With DFT (LDA), we obtain for Mo2TiS6 [P-31m] a volume of the conventional unit cell (Z = 1) of 149.5 Å³.
With r2SCAN+U, we obtain for LaBi3Fe4O12 [#6] a volume of the conventional unit cell (20 atoms) of 270.4 Å³ and a volume per atom of 13.52 Å³.
Calculations on monocalcium aluminate [#11] with vdW-DF yield a volume of the conventional unit cell of 153.6 Å³ and a number of atoms in the cell of 14.
Calculations on Cu2Au4Ge [#65] with DFT-r2SCAN yield a volume of the conventional unit cell (14 atoms) of 230.9 Å³.
With DFT-r2SCAN, we obtain for Li2Tl3NpS6 [#12] a volume of the conventional unit cell (24 atoms) of 563.0 Å³.
Calculations on NbPBr [#156] with DFT (LDA) yield a volume of the conventional unit cell (Z = 1) of 58.24 Å³.
Calculations on AgCrO4 [#2] with r2SCAN+U yield a volume of the conventional unit cell (Z = 2) of 169.4 Å³.
With DFT-r2SCAN, we obtain for Hf4Fe4Si7 [#139] a volume of the conventional unit cell (60 atoms) of 838.2 Å³.